According to HSE06, the (100) surface of Be2Ge2AsP3 (C2) (ending in half a plane of AsP over BeGe, from the bulk band edges) has an E$_{vac}$ − E$_{CBM}$ of 4.30 eV.